{"compound": "Sr3Pd4Zn4", "space_group": "I-43m, #217", "method": "r²SCAN", "quadrupole coupling size (Pd) [MHz]": 100, "highest NQR line (Pd) [MHz]": 30.1, "field gradient Vzz (Zn) [×10²¹ V/m²]": -7.78, "field gradient's asymmetry (Zn)": 0.00, "quadrupole coupling size (Zn) [MHz]": 23.0, "highest NQR line (Zn) [MHz]": 6.89}
{"compound": "cubic Ag2O(110)/cubic GaP(110) heterojunction", "method": "r2SCAN+rVV10 with HSE06 band edges", "valence offset (film less substrate) [eV]": -0.65, "conduction offset (film less substrate) [eV]": -1.83}